First-principles data

1. GdHg3Y2 in P4/mmm, no. 123: r²SCAN (remark: the magnetic order is undecided) net magnetic moment 7.79 μB/formula unit
2. Ga3MgMn4 in R-3m, no. 166: GGA-PBEsol (remark: another spin order may be lower) total magnetic moment 8.61 μB per formula unit
3. LiLuMnO3 in Cmcm, no. 63: r2SCAN+U total spin moment per formula unit 0.00 μB
4. Al15Ir24La8Si in Cmm2, no. 35: r²SCAN total spin moment 0.00 μB per formula unit